Computed values

r2SCAN run on monoclinic Pd2InSi (palladium indium silicide) (P2_1/c, No. 14) finished: energy above hull = 0.0 meV/atom, cohesive energy = 4.40 eV/atom, states at Fermi level = 0.23 per eV per atom, unenhanced Sommerfeld coefficient = 2.20 mJ/(mol K²), density = 8.81 g/cm³
PBEsol+DMFT run on tetragonal Ti-Au-Al compound TiAuAl (I4mm, No. 107), (110) surface, 4.1 Å film finished: electronic heat capacity coefficient γ = 23.580 mJ/(mol K²)
PBEsol+DMFT run on rhombohedral Gd2Ir3Rh3C2 (gadolinium iridium rhodium carbide) (R-3m, No. 166), 1 + 1 superlattice finished: electronic heat capacity coefficient γ = 3.11 mJ/(mol K²)
r2SCAN run on rhombohedral potassium lead sulfate (K2Pb(SO4)2) (R-3m, No. 166) finished: isochoric heat capacity (50 K) = 73 J/(mol K), isochoric heat capacity (100 K) = 135 J/(mol K), isochoric heat capacity (200 K) = 191 J/(mol K), isochoric heat capacity (298 K) = 228 J/(mol K), isochoric heat capacity (600 K) = 285 J/(mol K), isochoric heat capacity (1000 K) = 308 J/(mol K)
PET-OMAD-S (machine-learned potential) run on Ba4SSe3 (P4/mmm) finished: entropy at 298.15 K = 361.68 J/(mol K)
PBEsol+DMFT run on orthorhombic Ba-Mg-Co-Pt compound Ba2Mg4CoPt (Amm2, No. 38), Amm2 order with 67% unlike pairs finished: electronic heat capacity coefficient γ = 22.256 mJ/(mol K²)
r2SCAN run on tetragonal Ir-Pt compound Ir5Pt (P4/mmm, No. 123) finished: energy above hull = 30 meV/atom, cohesive energy = 6.85 eV/atom, states at Fermi level = 1.02 per eV per atom, unenhanced Sommerfeld coefficient = 14.46 mJ/(mol K²), density = 22.23 g/cm³, formation energy with spin-orbit coupling = 0.026 eV/atom
PBEsol+DMFT at 600 K with a fixed double counting run on orthorhombic HfTi2C (hafnium titanium carbide) (Cmmm, No. 65) finished: magnetic ions' share of the states at the poorer edge of the gap by DMFT, taken as 0 if there is no gap or a wide band sets it = 0.00 %, electronic heat capacity coefficient by DMFT = 8.52 mJ/(mol K²)